First-principles data

- Ba3RhSe5 (P6_3/mcm): DFT (r2SCAN) magnetic moment 0.00 μB per formula unit
- GdI2 (P2/c): r2SCAN+rVV10 net magnetic moment per f.u. 0.00 Bohr magnetons
- LuIn6P7S28 (I-4): r2SCAN+rVV10 total spin moment per formula unit 0.00 μB
- Co4PtCu (Pmm2): hybrid DFT (HSE06) (remark: another spin order may be lower) magnetic moment 8.84 μB/formula unit
- HfMnPdRh (F-43m): OFR2 (remark: another spin order may be lower) total magnetic moment 4.41 μB per formula unit
- Rb2MnCrF6 (P4/mmm): r2SCAN+U net moment per formula unit 0.00 μB
- Cs3PbCo2F9 (P-3m1): r2SCAN+U net magnetic moment 0.00 μB per formula unit
- KTi5As6 (R-3m): DFT (r2SCAN) total moment μ_tot 0.00 μB per formula unit
- MnGeCl4 (C2/m): LDA+U (remark: other calculations of this phase find no net moment) total spin moment 5.00 μB per formula unit
- CrPdOSe (Pm): DFT-PBEsol magnetic moment 0.00 μB/formula unit
- Ca5In3 (I4/mcm): DFT (r2SCAN) net moment 0.07 μB/formula unit
- Mn3InC (Pm-3m): DFT-PBEsol (remark: other calculations of this phase find no net moment) magnetic moment 4.3 μB per formula unit